Simulation summary

Crystal & Symmetry & Method & Result \\
\hline
ZrCo5B2 & Immm & r²SCAN & J$_s$ 0.82 T; P(E$_F$) -38 % \\
Sr$_3$LaTi$_4$O$_{12}$ (strontium lanthanum titanium oxide) & Amm2 & r²SCAN+U & J$_s$ 0.048 T; P(E$_F$) 88 % \\
Ca2Ni17 & R-3m & r²SCAN & J$_s$ 0.51 T; P(E$_F$) -67 % \\
RbHg2RuBr8 & P-1 & r²SCAN+rVV10 & J$_s$ 0.032 T \\